Computed values

DFT (r2SCAN) gives antimony-121 Mössbauer spectra of tetragonal AsLaPd2Sb (space group P4/nmm) a Sb isomer shift relative to InSb of 1.72 mm/s, a quadrupole coupling eQV_zz at the Sb site of -1.33 mm/s, an electric field gradient (EFG) Vzz at antimony nuclei of 3.03 ×10²¹ V/m² and a Sb-site field-gradient asymmetry parameter of 0.00.